| Compound | Symmetry | Theory | Magnetization M [Bohr magnetons per atom] |
|---|---|---|---|
| FrAm(PO4)2 | C2/m | r²SCAN | 0.33 |
| Tl₂GeSe₃ | P-1 | r²SCAN | 0.00 |
| ScNbNi6 | P63/mmc | MS2 | 0.00 |
| MnIrCoGe | F-43m | HSE | 1.29 |